Computed values

| crystal | space group | theory | result |
|---|---|---|---|
| WSe3 | #129 | PBEsol | cell volume (8 atoms) 267.8 Å³ |
| TmPO4 | I41/amd | PBE0 | cell volume 276.2 Å³; number of formula units Z 4; volume per atom 11.51 Å³ |